DFT results

Gd3InO6 [R-3] / r2SCAN / α_a (300 K) 7.1 ppm/°C / coefficient of linear thermal expansion (CLTE) parallel to b at 300 K 7.1 ppm/°C / coefficient of thermal expansion (CTE) in the c direction at 300 K 5.0 ppm/°C
KAcTe2 [P63/mmc] / r2SCAN+rVV10 / mean Bader atomic volume of potassium 23.5 Å3 / mean Bader atomic volume of actinium 27.7 Å3 / mean Bader atomic volume of tellurium 55.5 Å3
La2Y2GePTe2 [P2/m] / r2SCAN / V/N 29.5 Å³ per atom
ScPt2Zn3 [P6/mmm] / r2SCAN+D3(BJ) / DOS within ~0.2 eV of E_F 0.524 states/eV per atom
tohdite (Al5O7(OH)) / HSE06 / computed direct band gap 6.99 eV / volumetric mass density 3.72 g/cc / formation energy ΔE_cp relative to the most competing phases 8 meV per atom [measured: density = 3720 kg/m³ (tohdite, 298 K)]
Y6As5S [C2/m], V(Y)[0] (site 2 of 2), 36 atoms/cell / r2SCAN / DOS within ~0.4 eV of E_F 0.131 states/eV per atom
MgCd2AsClI2 [Pm] / r2SCAN / electron band mass 0.24 m0
HfFeSb [P6_3mc] / r2SCAN+SOC / total magnetic moment per atom 0.42 μB/atom
Ti4TaMn5 [P4/mmm] / r2SCAN / T_Curie 685 K / mean-field critical temperature 970 K / asymptotic Curie temperature 938 K
anatase TiO2, interstitial fluorine (F(i)) diffusion, -1 charge state / RPA+ on r2SCAN's orbitals (remark: this method missed its lab check) / energy barrier for migration in three dimensions 0.16 eV
Cs4AuI2Br [P2/m] / r2SCAN+rVV10 / electron occupation of the 4p subshell per bromine atom 5.8 / occupied Br 4p band centre relative to the VBM -1.34 eV
GeO2 [I-4m2] / r2SCAN (remark: signs depend on the cell's orientation) / 13 component of the linear electro-optic tensor r 1.95 pm/V / 51 component of the linear electro-optic tensor r 1.62 pm/V
CaInI2Br [P2_1/m] / HSE06 / computed bandgap in the monolayer limit 3.96 eV
palmierite-type Ba3V2O8 / r2SCAN shifted to the HSE06 gap / threshold energy for direct absorption of 1 per micrometer 5.55 eV / computed absorption onset relative to the band gap 0.17 eV / threshold energy for direct absorption of 10 per micrometer 5.59 eV / direct optical absorption coefficient α at λ = 589 nm 0.00 per μm / photovoltaic efficiency limit of a 0.5 μm film from direct optical transitions 0.0 %
ZnFeB4C16N16 [P-3m1] / r2SCAN+rVV10 / total magnetic moment per atom 0.00 μB/atom
P-421m BaS3(001) on Pnna GeAsSe(001) / r2SCAN+rVV10 with HSE06 band edges / valence band step from GeAsSe to BaS3 -0.03 eV / conduction band step from GeAsSe to BaS3 0.15 eV